YZn$_{3}$As$_{3}$ (#62) was studied in r2SCAN meta-GGA, where its electron density of states mass equals 0.49 m_e, its effective density of conduction states at 300 K equals 8.7e+18 per cm³, its distance to the next conduction band equals 0.00 eV, its hole mass equals 0.44 m_e, its hole density of states mass equals 0.57 m_e and its effective density of valence states at 300 K equals 1.1e+19 per cm³.
C$_{15}$H$_{21}$Br$_{3}$ (#146) was studied in r2SCAN+rVV10, where its mean Bader charge (C) equals -0.01 e, its mean Bader charge (H) equals 0.03 e and its mean Bader charge (Br) equals -0.21 e.